Simulation summary

Sc$_{2}$Rh$_{4}$ZnGa in P4/mmm, #123 by r²SCAN -> rms thermal displacement of Sc atoms parallel to c at 298 K 0.071 Å, u$_{rms}$,⊥c(Sc, 298 K) 0.071 Å, rms thermal displacement of Rh atoms parallel to c at 298 K 0.068 Å, u$_{rms}$,⊥c(Rh, 298 K) 0.068 Å, rms thermal displacement of Zn atoms parallel to c at 298 K 0.074 Å, u$_{rms}$,⊥c(Zn, 298 K) 0.075 Å
Cu2HgSnTeSe3 in Cm by r²SCAN+rVV10 -> root-mean-square displacement of selenium atoms along a at 298 K 0.116 Å, rms displacement of Se along the b axis at 298 K 0.120 Å, rms thermal displacement of Se atoms parallel to c at 298 K 0.115 Å